We ran r2SCAN with spin–orbit coupling on ThFe2Si2 (I4/mmm) and found that its orbital moments (spins along [110], Fe) is 0.089 μB.
When tetragonal NiPtAu₂ (P4mm, tetragonal) is calculated with r2SCAN with spin–orbit coupling, the orbital moments (spins along c, Ni) is 0.038 μB.
We ran r2SCAN with spin–orbit coupling on FeRu3 (Pmmn) and found that its orbital moments (spins along c, Fe) is 0.060 μB and its orbital moments (spins along a, Fe) is 0.057 μB.
When rhombohedral Nb₂Ni₃Si (R3̄m, rhombohedral) is calculated with r2SCAN with spin–orbit coupling, the orbital moments (spins along c, Ni) is 0.031 μB and the orbital moments (spins along a, Ni) is 0.027 μB.
We ran r2SCAN with spin–orbit coupling on cubic TiMnFeGa (F4̄3m, cubic) and found that its orbital moments (spins along a, Ti) is -0.017 μB, its orbital moments (spins along a, Mn) is 0.009 μB and its orbital moments (spins along a, Fe) is 0.050 μB.
We ran r2SCAN with spin–orbit coupling on triclinic Ca₂MnTaO₆ (P1̄, triclinic) and found that its orbital moments (spins along [0.54 0.56 1], Mn) is -0.031 μB and its orbital moments (spins along [0.84 1 −0.20], Mn) is -0.008 μB.
When TiCrIrGa (F-43m) is calculated with r2SCAN with spin–orbit coupling, the orbital moments (spins along [1 −1 1], Ti) is -0.004 μB.
When eta-carbide W₃Fe₃C is calculated with r2SCAN with spin–orbit coupling, the orbital moments (spins along a, W) is 0.014 μB.
We ran r2SCAN with spin–orbit coupling on cubic Sr₂CoTiO₆ (Fm3̄m, cubic) and found that its orbital moments (spins along [0 1 −1], Co) is 0.067 μB, its orbital moments (spins along [0 1 −1], O) is 0.002 μB, its orbital moments (spins along [011], Co) is 0.014 μB and its orbital moments (spins along [011], O) is 0.001 μB.
We ran r2SCAN with spin–orbit coupling on orthorhombic NiPdPt (Cmcm, orthorhombic) and found that its orbital moments (spins along c, Ni) is 0.025 μB, its orbital moments (spins along c, Pd) is 0.015 μB, its orbital moments (spins along c, Pt) is 0.097 μB, its orbital moments (spins along b, Ni) is 0.008 μB, its orbital moments (spins along b, Pd) is 0.012 μB and its orbital moments (spins along b, Pt) is 0.097 μB.
We ran r2SCAN with spin–orbit coupling on TiFe2Al5 (I4/mmm) and found that its orbital moments (spins along c, Ti) is -0.003 μB and its orbital moments (spins along a, Ti) is -0.004 μB.
When cubic MnFeCoGe (F4̄3m, cubic) is calculated with r2SCAN with spin–orbit coupling, the orbital moments (spins along a, Mn) is 0.014 μB, the orbital moments (spins along a, Fe) is -0.026 μB and the orbital moments (spins along a, Co) is 0.020 μB.
When monoclinic NiCu (C2/m, monoclinic) is calculated with r2SCAN with spin–orbit coupling, the orbital moments (spins along b, Ni) is 0.040 μB.
We ran r2SCAN with spin–orbit coupling on tetragonal FeRhSn₄ (I422, tetragonal) and found that its orbital moments (spins along c, Fe) is 0.068 μB and its orbital moments (spins along c, Rh) is 0.011 μB.
We ran r2SCAN with spin–orbit coupling on Co4AlS8 (F-43m) and found that its orbital moments (spins along a, Co) is 0.014 μB.
We ran r2SCAN with spin–orbit coupling on rhombohedral VWF₆ (R3̄, rhombohedral) and found that its orbital moments (spins along c, V) is -0.035 μB, its orbital moments (spins along c, W) is -0.255 μB, its orbital moments (spins along c, F) is 0.005 μB, its orbital moments (spins along a, V) is -0.084 μB, its orbital moments (spins along a, W) is -0.386 μB and its orbital moments (spins along a, F) is -0.002 μB.
We ran r2SCAN with spin–orbit coupling on YNi5 (P6/mmm) and found that its orbital moments (spins along c, Y) is -0.003 μB.
We ran r2SCAN with spin–orbit coupling on Cr4Ru (I4/m) and found that its orbital moments (spins along c, Ru) is 0.040 μB.
When WFe4Ni (F-43m) is calculated with r2SCAN with spin–orbit coupling, the orbital moments (spins along a, W) is -0.038 μB, the orbital moments (spins along a, Fe) is 0.055 μB and the orbital moments (spins along a, Ni) is 0.019 μB.
We ran r2SCAN with spin–orbit coupling on cubic MnPd₂As (Fm3̄m, cubic) and found that its orbital moments (spins along a, Mn) is 0.008 μB.
We ran r2SCAN with spin–orbit coupling on monoclinic HfTi₂Te₄ (C2/m, monoclinic) and found that its orbital moments (spins along b, Ti) is -0.027 μB.
When tetragonal VNi₁₂Si₃ (P4/mmm, tetragonal) is calculated with r2SCAN with spin–orbit coupling, the orbital moments (spins along c, V) is -0.003 μB and the orbital moments (spins along a, V) is -0.001 μB.
We ran r2SCAN with spin–orbit coupling on Ni4PtAl (C2/m) and found that its orbital moments (spins along b, Pt) is 0.054 μB.
When cubic HfFeRhSn (F4̄3m, cubic) is calculated with r2SCAN with spin–orbit coupling, the orbital moments (spins along c, Fe) is 0.048 μB and the orbital moments (spins along c, Rh) is 0.021 μB.
When L21 Co₂FeAl is calculated with r2SCAN with spin–orbit coupling, the orbital moments (spins along a, Co) is 0.033 μB and the orbital moments (spins along a, Fe) is 0.037 μB.
When trigonal BaInCrF₆ (P3m1, trigonal) is calculated with r2SCAN with spin–orbit coupling, the orbital moments (spins along c, Cr) is -0.026 μB and the orbital moments (spins along a, Cr) is -0.025 μB.
When W2Co21B6 (Fm-3m) is calculated with r2SCAN with spin–orbit coupling, the orbital moments (spins along a, W) is 0.011 μB.
When Ni5Pt4Au (P4/mmm) is calculated with r2SCAN with spin–orbit coupling, the orbital moments (spins along c, Au) is 0.009 μB and the orbital moments (spins along a, Au) is 0.021 μB.
We ran r2SCAN with spin–orbit coupling on Fe4Co (C2/m) and found that its orbital moments (spins along b, Co) is 0.069 μB.
We ran r2SCAN with spin–orbit coupling on tetragonal Fe₄Co₂GeSi (P4̄m2, tetragonal) and found that its orbital moments (spins along c, Co) is 0.038 μB and its orbital moments (spins along a, Co) is 0.039 μB.
We ran r2SCAN with spin–orbit coupling on trigonal TaCrGaC (P3̄m1, trigonal) and found that its orbital moments (spins along a, Cr) is -0.022 μB.
When hexagonal YCo₃GeB (P6/mmm, hexagonal) is calculated with r2SCAN with spin–orbit coupling, the orbital moments (spins along c, Co) is 0.005 μB.